Crystal & Space group & Functional & Result \\
\hline
monoclinic LiZnBO3 & Cm & hybrid DFT (HSE06) & computed band gap 5.36 eV \\
rhombohedral Hf2Nb2N3 (hafnium niobium nitride) & R3m & PET-OMat-S (machine-learned potential) & energy of formation -1.10 eV per atom \\
hexagonal CaMgCu3Zn intermetallic & P-6m2 & DFT (r2SCAN) & density 5.30 g/cm³; energy above competing phases 68 meV/atom; cohesive energy 2.93 eV/atom; states at Fermi level 0.37 per eV per atom \\
orthorhombic CaPbTi2O6 (calcium lead titanium oxide) & Pmm2 & DFT (r2SCAN) & energy of formation -2.98 eV per atom \\